| Crystal | Space group | Theory | Result |
|---|---|---|---|
| Ti8ON7 | Fm-3m | r2SCAN | average QTAIM atomic volume of Ti 7.8 Å³; average QTAIM atomic volume of O 11.1 Å³; average QTAIM atomic volume of N 11.3 Å³ |
| Cs3LaNp2Te6 | C2/m | r2SCAN+rVV10 | mean net atomic charge of Cs from Bader analysis 0.76 e; mean net atomic charge of La from Bader analysis 1.76 e; mean net atomic charge of Np from Bader analysis 1.69 e; mean net atomic charge of Te from Bader analysis -1.24 e |